Computed values

VASP (HSE06 on PBE+U geometries) run on 10 nm film of Ga18In18N36 doped with mercury finished: defect level above the VBM = 0.7562 eV, e⁻ capture barrier = 0.249 eV, common logarithm of the Shockley–Read–Hall recombination lifetime = -6.90 s
VASP (HSE06 on PBE+U geometries) run on Sr center in Al12Ga24N36 finished: defect level above the VBM = 1.232 eV, T_peak (DLTS) = 650 K, photoluminescence energy = 2.23 eV, radiative electron-capture coefficient C_n = 0.0844 10⁻¹³ cm³/s
VASP (PBE+U) run on Cd in AlN finished: defect level above the VBM = 1.086 eV, log₁₀ of the hole capture coefficient C_p = -8.21 cm³/s, T_peak (DLTS) = 547 K, photoluminescence energy = 4.09 eV
HSE06 with charge correction, band edges from PBE+U corrected to HSE06 run on Ba–O pair in the 400 nm Ga18In18N36 layer doped at 1×10¹⁷ cm⁻³ finished: defect level above the VBM = 0.6862 eV